First-principles data

| crystal | symmetry | method | result |
|---|---|---|---|
| TbCu4Al8 | I4/mmm | r2SCAN | ρ (I ∥ a) at 300 K 14 μΩ-cm; ρc(300 K) 13 μΩ-cm |
| LaPdTl | P-62m | r2SCAN | ρ (I ∥ a) at 300 K 91 μΩ-cm; ρc(300 K) 50 μΩ-cm |
| YRhAl | Pnma | r2SCAN | ρ (I ∥ a) at 300 K 40 μΩ-cm; ρ (I ∥ b) at 300 K 29 μΩ-cm; ρc(300 K) 140 μΩ-cm |
| TbNiGe2 | Cmcm | r2SCAN | ρ (I ∥ a) at 300 K 21 μΩ-cm; ρ (I ∥ b) at 300 K 42 μΩ-cm; ρc(300 K) 22 μΩ-cm |
| LaNi2GeAs | P4/nmm | r2SCAN | ρ (I ∥ a) at 300 K 23 μΩ-cm; ρc(300 K) 33 μΩ-cm |
| TbRhSn | P-62m | r2SCAN | ρ (I ∥ a) at 300 K 85 μΩ-cm; ρc(300 K) 49 μΩ-cm |
| Ca2Pt2Cd | Immm | r2SCAN | ρ (I ∥ a) at 300 K 8.8 μΩ-cm; ρ (I ∥ b) at 300 K 10 μΩ-cm; ρc(300 K) 14 μΩ-cm |
| YAg2 | I4/mmm | r2SCAN | ρ (I ∥ a) at 300 K 11 μΩ-cm; ρc(300 K) 11 μΩ-cm |
| Fe3Ir4 | I4/mmm | PBEsol | ρ (I ∥ a) at 300 K 21 μΩ-cm; ρc(300 K) 46 μΩ-cm |
| YPd5Al2 | I4/mmm | r2SCAN | ρ (I ∥ a) at 300 K 8.0 μΩ-cm; ρc(300 K) 14 μΩ-cm |
| ScZrN | P-6m2 | r2SCAN | ρ (I ∥ a) at 300 K 36 μΩ-cm; ρc(300 K) 160 μΩ-cm |
| Pd2PtAg | Cmmm | PBEsol with spin–orbit coupling | ρ (I ∥ a) at 300 K 10 μΩ-cm; ρ (I ∥ b) at 300 K 12 μΩ-cm; ρc(300 K) 7.9 μΩ-cm |